DFT results

According to r2SCAN, Ho2NiSn6 (Cmmm) has a worst-axis resistivity scaling figure of merit ρ0 × λ of 52.2 ×10⁻¹⁶ Ω m².
According to r2SCAN, Zr4Zn (I4/m) has a real part ε1 of the complex permittivity for 633 nm light of -3.2 and an imaginary permittivity ε″ at 633 nm of 26.
According to r2SCAN, CsMgRhCl6 (P312) has a bandgap (r2SCAN, SOC not included) of 2.29 eV.
At the r2SCAN level, Sr2AgIn8 (P4/mmm) shows a G of 20.9 GPa, a modulus of elasticity of 53.5 GPa, a Poisson's ratio of 0.28, a crystal density of 6.73 g/cm^3, a K of 40.9 GPa and a universal anisotropy index (5G_V/GR + KV/KR − 6) of 0.11.
At the r2SCAN+rVV10 with HSE06 band edges level, cubic C(110) deposited on Si2CN4(100) shows a valence band offset ΔEv (positive if lower in the substrate) of 1.36 eV.
At the r2SCAN level, SmOs2B2 (Fddd) shows a Fermi-level density of states of 0.31 per eV per atom.
According to r2SCAN, Ca3Ni2Al2 (Pbcm) has an average Ca Bader charge of 1.29 e, an average Ni Bader charge of -1.92 e and an average Al Bader charge of -0.01 e.
At the r2SCAN with spin–orbit coupling level, free holes in Li2AuTl (F-43m) (remark: The undoped crystal's own electrons and holes change the coefficient by 10 μV/K or more up to 10²¹ per cm³ at 300 K, up to 10²¹ at 600 K and up to 10²¹ at 900 K, and the second set's often at heavier doping and lower temperature too. Those values, of which some even have their sign reversed, hang on the overlap, and on giving electrons and holes the same relaxation time. r2SCAN can close a real gap. HSE06 gives these bands no gap) shows a thermopower at 900 K for a doping level of 1e+18 cm⁻³ of -1 μV K⁻¹, a thermopower at 900 K for a doping level of 1e+19 cm⁻³ of -1 μV K⁻¹, a thermopower at 900 K for a doping level of 1e+20 cm⁻³ of -1 μV K⁻¹ and a thermopower at 900 K for a doping level of 1e+21 cm⁻³ of -2 μV K⁻¹.
According to r2SCAN with spin–orbit coupling, free holes in antimony tritelluride (C2/m) (remark: The undoped crystal's own electrons and holes change the coefficient by 10 μV/K or more up to 10¹⁹ per cm³ at 600 K and up to 10²⁰ at 900 K, and the second set's often at heavier doping and lower temperature too. Those values, of which some even have their sign reversed, hang on the gap, and on giving electrons and holes the same relaxation time. r2SCAN usually makes a gap too narrow. HSE06 gives these bands a gap of 0.38 eV) has a highest power factor normalised by the relaxation time at room temperature of 11 ×10¹⁰ W/(m K² s), a highest power factor normalised by the relaxation time at 600 K of 26 ×10¹⁰ W/(m K² s) and a highest power factor normalised by the relaxation time at 900 K of 39 ×10¹⁰ W/(m K² s).
According to r2SCAN+rVV10, Bi2Ge2S5 (Pm) has a V/N of 23.2 Å3/atom.
At the PBEsol level, Ca4Pd5P5 (Cmcm) shows a ħω_p,a of 3.9 eV, a plasma energy ħω_p in the b direction of 2.8 eV and a c-axis plasma frequency of 2.4 eV.
At the r2SCAN level, Ba5AgIn4 (P4/mmm) shows a bulk modulus of 25 GPa.
At the r2SCAN shifted to the HSE06 gap level, Rb2K3AtO6 (C2/m) shows a refractive index extrapolated to infinite wavelength of 1.76, a high-frequency dielectric constant of 3.11, a n(589 nm) of 1.82, a long-wavelength birefringence of 0.015, a birefringence (λ = 589 nm) of 0.020 and a direct absorption onset at α = 1 μm⁻¹ of 3.14 eV.
According to r2SCAN, SmMn2 (Cmcm) has a V/N of 20.5 Å3/atom.
At the r2SCAN+rVV10 level, Na2InSbSe4 (P2/m) shows an electron effective mass at 10° from the a axis of 0.29 m₀, a me* along b of 0.33 m₀ and an electron effective mass at 10° from c* of 0.43 m₀.
At the r2SCAN level, Y4PtS2 (Cmcm) shows an elastic modulus c11 of 152 GPa, an elastic modulus c12 of 66.2 GPa, an elastic modulus c13 of 42.7 GPa, an elastic modulus c22 of 122 GPa, an elastic modulus c23 of 53.0 GPa and an elastic modulus c33 of 144 GPa.
According to r2SCAN, Cu2As (P4/nmm) has a Tc (μ* = 0.10) of 0.66 K and a Tc (μ* = 0.16) of 0.11 K.
According to r2SCAN+rVV10 with HSE06 band edges, rhombohedral InSe(0001) deposited on YAlO3(110) has a valence band offset ΔEv (positive if lower in the substrate) of 2.13 eV and a conduction band offset ΔEc (positive if lower in the substrate) of -4.10 eV.
According to r2SCAN+rVV10, Y6As5Te (C2/m) has a tellurium electric field gradient (Vzz) of -0.36 ×10²¹ V/m² and a Te quadrupolar asymmetry parameter ηQ of 0.74.
According to r2SCAN with HSE06 band edges, Vac_Cu in copper(I) tetrathiophosphate (Pmn21) (Wyckoff position 2a at (0, 0.15, 0), chemical potentials most favourable to the defect) has an E_f(q = 0, EF = E_VBM) of 0.35 eV and an E_f(q = -1, EF = E_VBM) of 0.46 eV.
At the r2SCAN level, CoSb2-type iridium dinitride (uniaxial strain ∥ [010]: -0.5%) shows a V/N of 9.2 Å3/atom.
According to HLE17, Sb2STe2 (P2/m) has a calculated E_gap of 0.54 eV.
At the PBEsol level, ReCoGe (P63/mmc) shows a V/N of 12.7 Å3/atom.
According to HSE06, Lu2ZrRh (P4/mmm) (using the Hf2ZrRh cell parameters) has a calculated E_gap of 0.00 eV.